First-principles data

| Formula | Space group | Theory | Strongest Raman line efficiency [×10⁻⁹ per cm per sr] | Total Raman efficiency [×10⁻⁹ per cm per sr] |
|---|---|---|---|---|
| L12 Cu3Al | - | DFT-r2SCAN | 0 | 0 |
| strontium cobaltate | R-3m, No. 166 | r2SCAN+U | 0 | 0 |
| cubic zirconium(III) nitride | - | DFT-r2SCAN | 0 | 0 |